Calculated properties

SrIn2SnO6 (space group R-3) by r2SCAN → modulus of rigidity 50.5 GPa, Young's modulus 129 GPa, Poisson's ratio 0.28, density 5.67 g cm⁻³, bulk modulus −V(∂P/∂V) 88.8 GPa, A^U 1.4
C3H11N6O3PS2 (space group P-1) by r2SCAN+rVV10 → modulus of rigidity 8.3 GPa, Young's modulus 21.7 GPa, Poisson's ratio 0.30, density 1.73 g cm⁻³, bulk modulus −V(∂P/∂V) 15.7 GPa, A^U 4.4
CoMn₂O₆ (space group #12) by r2SCAN+U+rVV10 → modulus of rigidity 47.6 GPa, Young's modulus 118 GPa, Poisson's ratio 0.24, density 4.75 g cm⁻³, bulk modulus −V(∂P/∂V) 41.8 GPa, A^U 15
Ba₂FeScO₅ (space group #11) by r2SCAN+U → modulus of rigidity 43.3 GPa, Young's modulus 113 GPa, Poisson's ratio 0.31, density 5.43 g cm⁻³, bulk modulus −V(∂P/∂V) 91.8 GPa, A^U 2.4
Sr₂Pt₂Sn₃ (space group #12) by r2SCAN → modulus of rigidity 27.0 GPa, Young's modulus 71.0 GPa, Poisson's ratio 0.32, density 8.72 g cm⁻³, bulk modulus −V(∂P/∂V) 62.5 GPa, A^U 0.55
Ag₂NiF₅ (space group #55) by r2SCAN+U → modulus of rigidity 22.2 GPa, Young's modulus 60.5 GPa, Poisson's ratio 0.37, density 6.35 g cm⁻³, bulk modulus −V(∂P/∂V) 68.4 GPa, A^U 1.0
Cu₄ZnIn (space group #216) by r2SCAN → modulus of rigidity 31.6 GPa, Young's modulus 87.6 GPa, Poisson's ratio 0.38, density 8.80 g cm⁻³, bulk modulus −V(∂P/∂V) 126 GPa, A^U 0.20
Li2MnSiO4(O2) (space group P21/m) by r2SCAN → modulus of rigidity 75 GPa, Young's modulus 191 GPa
VCoGe (space group F-43m) by r2SCAN → modulus of rigidity 99.8 GPa, Young's modulus 256 GPa, Poisson's ratio 0.28, density 7.41 g cm⁻³, bulk modulus −V(∂P/∂V) 194 GPa, A^U 0.01
Ru₂VGe (space group #225) by r2SCAN → modulus of rigidity 120 GPa, Young's modulus 311 GPa, Poisson's ratio 0.30, density 10.1 g cm⁻³, bulk modulus −V(∂P/∂V) 258 GPa, A^U 0.00
kappa-Hf₉Mo₄S by r2SCAN → modulus of rigidity 33.9 GPa, Young's modulus 94.0 GPa, Poisson's ratio 0.39, density 12.2 g cm⁻³, bulk modulus −V(∂P/∂V) 139 GPa
Zr₃SnO₈ (space group #3) by r2SCAN → modulus of rigidity 64 GPa, Young's modulus 169 GPa
Ba3Ru2O7 (space group I4/mmm) by r2SCAN → modulus of rigidity 68 GPa, Young's modulus 175 GPa
Ta2VSe2S4 (space group R3m) by r2SCAN+rVV10 → modulus of rigidity 28.7 GPa, Young's modulus 72.5 GPa, Poisson's ratio 0.26, density 6.47 g cm⁻³, bulk modulus −V(∂P/∂V) 37.7 GPa, A^U 6.2
RbGe3TaO9 (space group P-6c2) by r2SCAN → modulus of rigidity 39.6 GPa, Young's modulus 101 GPa, Poisson's ratio 0.27, density 4.73 g cm⁻³, bulk modulus −V(∂P/∂V) 70.3 GPa, A^U 0.26
Sc₄C₂SeS (space group #187) by r2SCAN → modulus of rigidity 93.2 GPa, Young's modulus 225 GPa, Poisson's ratio 0.21, density 4.12 g cm⁻³, bulk modulus −V(∂P/∂V) 128 GPa, A^U 0.01
KNa₂LaPd₆B₂ (space group #166) by r2SCAN → modulus of rigidity 11 GPa, Young's modulus 29 GPa
BaAuScSe3 (space group P21/m) by r2SCAN+rVV10 → modulus of rigidity 24.3 GPa, Young's modulus 63.0 GPa, Poisson's ratio 0.30, density 6.74 g cm⁻³, bulk modulus −V(∂P/∂V) 50.6 GPa, A^U 1.5
PdPtAuZn (space group #99) by r2SCAN → modulus of rigidity 45.2 GPa, Young's modulus 125 GPa, Poisson's ratio 0.38, density 15.5 g cm⁻³, bulk modulus −V(∂P/∂V) 181 GPa, A^U 2.1
Rb2Gd4Cu4S9 (space group C2/m) by r2SCAN → modulus of rigidity 34.4 GPa, Young's modulus 86.1 GPa, Poisson's ratio 0.25, density 5.29 g cm⁻³, bulk modulus −V(∂P/∂V) 57.7 GPa, A^U 0.23
CaLaNiSi (space group #160) by r2SCAN+rVV10 → modulus of rigidity 13.3 GPa, Young's modulus 35.3 GPa, Poisson's ratio 0.33, density 4.11 g cm⁻³, bulk modulus −V(∂P/∂V) 33.1 GPa, A^U 3.0